First-principles data

DFT-r2SCAN predicts that the (010) facet of α-CaZn2(PO4)2 (O-terminated, with Zn beneath, from the bulk band edges) has a surface electron affinity χ of 2.88 eV.
DFT-r2SCAN gives the (100) facet of cubic LiAlSi (space group F-43m) (Si-terminated, with LiAl beneath, from the bulk band edges) a surface electron affinity χ of 4.56 eV.
r2SCAN+rVV10 predicts that the (010) facet of orthorhombic K3AsS4 (space group Pnma) (K-terminated, with S beneath, from the bulk band edges) has a surface electron affinity χ of 1.70 eV.
DFT-HSE06 gives the (001) facet of orthorhombic BaGdFe2O5 (space group Pmma) (terminated by half a layer of Ba2O2, with Fe beneath, from the bulk band edges) a surface electron affinity χ of 0.25 eV.
DFT-PBEsol predicts that the (11-20) facet of trigonal InGa3P3Sb (space group P3m1) (slab thickness = 8.1 Å) has a surface electron affinity χ of 3.90 eV.
HSEsol+SOC gives a (11-20) film of RaO (about 12 Å thick) an electron affinity χ of 0.74 eV.
DFT-PBEsol predicts that the (100) facet of tetragonal BaHAt (space group P4/nmm) (slab thickness = 9.4 Å) has a surface electron affinity χ of 1.68 eV.
DFT-r2SCAN gives the (010) surface of Ga2AlNAs2 (space group Cm) (7.5 Å film) a surface electron affinity χ of 3.71 eV.
DFT-HSE06 gives the (100) facet of orthorhombic K2Ir(NH3)Cl5 (space group Pnma) (H-terminated, with NH2 (out of NH2Cl), Cl (out of NH2Cl) and IrCl2 beneath, from the bulk band edges) a surface electron affinity χ of 1.85 eV.
DFT-PBEsol predicts that the (010) facet of monoclinic Sc2AlNbO7 (space group Cm) (slab thickness = 8.9 Å) has a surface electron affinity χ of 2.74 eV.
DFT-r2SCAN predicts that the (111) facet of monoclinic CsC2O2 (space group C2/m) (O-terminated, with C beneath, from the bulk band edges) has a surface electron affinity χ of 1.46 eV.
In experiments on AgCl (Fm-3m), the surface electron affinity is 3 eV. DFT-PBEsol predicts that the (001) facet of rock salt AgCl (slab thickness = 13.6 Å) has a surface electron affinity χ of 4.51 eV.